Calculations on La2O2Se (P-3m1) with PBEsol yield a conventional cell volume of 100.5 Å³ and a number of atoms in the cell of 5. With revTPSS, we obtain for rock-salt RbF (Fm-3m) a conventional cell volume of 185.7 Å³ and a number of atoms in the cell of 8. Calculations on V4Au (I4/m) with r2SCAN yield a conventional cell volume of 139.5 Å³ and a number of formula units Z of 2. With r2SCAN, we obtain for CsMnFeF6 (Imma) a conventional cell volume (36 atoms) of 586.4 Å³. Calculations on Hf2Rh2SbAs (Pm) with r2SCAN yield a conventional cell volume of 467.5 Å³ and a number of atoms in the cell of 24. Calculations on Cd3HgSe2S2 (Pm) with Stillinger-Weber (force field) yield a conventional cell volume (8 atoms) of 210.6 Å³. With MACE-MPA-0 (machine-learned potential), we obtain for CrRu3 (Pmmn) a conventional cell volume (8 atoms) of 108.0 Å³. Calculations on Ti2RuAl3 (I-4m2) with PET-OMat-S (machine-learned potential) yield a conventional cell volume of 376.6 Å³, a number of atoms in the cell of 24 and a volume per atom of 15.69 Å³.